Calculated properties

When GdAuF6 (R-3) is calculated with DFT (PBEsol) (remark: doubtful), the effective mass of electrons is 0.91 m_0. We ran WC on YGaSe2 (R-3m) and found that its frequency of the lowest Γ-point optical mode (negative values denote imaginary frequencies) is 71.22 1/cm. We ran r2SCAN+rVV10 on rhombohedral I6 In1 Li1 Sr2 (R3, No. 146) and found that its NN Li–I separation is 3.00 Å, its NN Sr–I separation is 3.25 Å and its NN In–I separation is 3.31 Å. When orthorhombic Ba2 Hf1 O1 S3 (Immm, No. 71) (+1% biaxial strain in the (001) plane, other dimensions held) is calculated with SevenNet-0 (machine-learned potential), the ΔE vs. the undeformed cell is 2.824 meV per atom and the mean in-plane stress (negative in compression) is 1.790 GPa. We ran r2SCAN+rVV10 on monoclinic C7H19IN2 (P21, No. 4) and found that its 5p orbital population per I atom (occupied states) is 5.7 and its occupied I 5p band centre relative to the VBM is -0.22 eV. When free carriers (electrons) in rhombohedral Ba1 Ge7 P12 (R-3, No. 148) is calculated with r2SCAN+SOC (remark: The undoped crystal's own electrons and holes change the coefficient by 10 μV/K or more up to 10¹⁸ per cm³ at 900 K, and the second set's often at heavier doping and lower temperature too. Those values hang on the gap, and on giving electrons and holes the same relaxation time. r2SCAN usually makes a gap too narrow. HSE06 gives these bands a gap of 1.62 eV), the S at carrier concentration 1e+18 cm⁻³ and T = 600 K is -711 uV/K, the S at carrier concentration 1e+19 cm⁻³ and T = 600 K is -513 uV/K, the S at carrier concentration 1e+20 cm⁻³ and T = 600 K is -314 uV/K and the S at carrier concentration 1e+21 cm⁻³ and T = 600 K is -115 uV/K. When low-temperature 2H-barium manganite (at 600 K) is calculated with r2SCAN+U, the median v_g of heat-carrying phonons along the κ_max direction is 7.3 km s⁻¹ and the κ-weighted median phonon lifetime for transport along the most conductive direction is 1.5 ps. We ran r2SCAN+rVV10 shifted to the HSE06 gap on monoclinic Mn1 Rb1 Sb1 Te3 (P21/m, No. 11) and found that its calculated onset–gap separation (E_onset − E_gap) is 0.34 eV, its direct absorption onset at α = 10 μm⁻¹ is 2.06 eV, its absorption coefficient at 589 nm from direct transitions is 12 per μm and its maximum theoretical PV efficiency for a 0.5-micrometer-thick absorber (direct absorption only) is 20.2 %. We ran r2SCAN+U+rVV10 shifted to the HSE06 gap on NaMoCl6 (P42/m) and found that its index of refraction at 589 nm for light polarized perpendicular to the c-axis is 3.20 and its n (E ∥ c, λ = 589 nm) is 2.90. We ran r2SCAN+U+rVV10 on orthorhombic Br4 I2 Tl2 V1 (Immm, No. 71) and found that its E_form is -0.77 eV atom⁻¹. When a (1-21) slab of triclinic Cu4 Ni1 S7 Si2 (P1, No. 1) (terminated by 2 S (out of 7 S), with Cu4NiSi2 beneath) is calculated with DFT (r2SCAN), the workfunction is 6.58 eV. When rhombohedral Bi1 Ca1 O3 (R3, No. 146) is calculated with DFT (r2SCAN), the mean onsite force constant of the calcium atoms is 133 N/m, the mean onsite force constant of the bismuth atoms is 315 N/m and the mean onsite force constant of the oxygen atoms is 146 N/m. When trigonal Ba3 Bi2 Ca1 O9 (P-3m1, No. 164) is calculated with r2SCAN+SOC (remark: The undoped crystal's own electrons and holes change the coefficient by 10 μV/K or more up to 10¹⁹ per cm³ at 600 K and up to 10²⁰ at 900 K, and the second set's often at heavier doping and lower temperature too. Those values, of which some even have their sign reversed, hang on the gap, and on giving electrons and holes the same relaxation time. r2SCAN usually makes a gap too narrow. HSE06 gives these bands a gap of 1.38 eV), the intrinsic conductivity normalised by the relaxation time τ at 300 K is 0.00012 ×10¹⁸ per Ω m s, the intrinsic conductivity normalised by the relaxation time τ at 600 K is 0.064 ×10¹⁸ per Ω m s and the intrinsic conductivity normalised by the relaxation time τ at 900 K is 0.62 ×10¹⁸ per Ω m s. When cubic Au1 Cu4 Er1 (F-43m, No. 216) is calculated with DFT (r2SCAN), the optical reflectivity R at 450 nm is 55 %, the optical reflectivity R at 550 nm is 49 %, the optical reflectivity R at 633 nm is 39 % and the optical reflectivity R at 650 nm is 40 %. We ran DFT (r2SCAN) on zircon-type scandium orthophosphate and found that its binding energy E_b of the Frohlich hole polaron is 358 meV and its Fröhlich binding energy for electrons is 516 meV. We ran DFT (r2SCAN) on tetragonal Ag1 Cu1 Ge1 Hg1 Se4 (I-4, No. 82) (-1% biaxial strain in the (100) plane) and found that its frequency of the lowest Γ-point optical mode (negative values denote imaginary frequencies) is 22.02 1/cm. When monoclinic Ba1 Cr1 Cu1 F7 (Cc, No. 9) is calculated with r2SCAN+U, the elastic tensor component C44 is 37.6 GPa, the elastic tensor component C55 is 34.1 GPa, the elastic tensor component C66 is 27.5 GPa, the elastic tensor component C15 is 4.1 GPa, the elastic tensor component C25 is -0.1 GPa and the elastic tensor component C35 is 8.0 GPa. When rhombohedral Ga1 Ru1 Sr2 (R3m, No. 160) is calculated with r2SCAN+rVV10, the exfoliation energy is 41.1 meV/Å², the energy of exfoliation is 162 meV per atom, the N(E_F) of the monolayer is 0.55 per eV per atom, the work function W of the 2D sheet is 2.81 eV and the M_tot (monolayer) is 0.43 μB per formula unit. When monoclinic Ag2 Br4 Sr1 (C2/m, No. 12) is calculated with r2SCAN+rVV10, the avg. Bader charge (Ag) is 0.49 e, the avg. Bader charge (Sr) is 1.60 e and the avg. Bader charge (Br) is -0.64 e. We ran DFT (r2SCAN) on tetragonal B2 Mn1 Mo2 (P4/mbm, No. 127) and found that its volume per atom is 10.7 Å³/atom. When tetragonal magnesium indium sulfide (I-42m, No. 121) (on the lattice of MgIn2Se4) is calculated with AM05, the calculated min. direct gap is 1.458 eV. When orthorhombic Ge1 In1 Sb1 (Pmn21, No. 31) is calculated with r2SCAN+rVV10, the G is 28 GPa and the Young's modulus E is 70 GPa. When Y2CuGa2 (P4/mbm) is calculated with DFT (r2SCAN), the imaginary part of the interband dielectric function at 3 eV is 9.9 and the imaginary part of the interband dielectric function at 5 eV is 8.3. We ran hybrid DFT (HSE06) on a pair made of Hf-site Al and O-site N in monoclinic hafnia (P21/c, No. 14) (remark: Al_Hf–N_O(+4) has rearranged away from the named sites; shallow levels aren't counted) and found that its highest stable charge state is 4 e.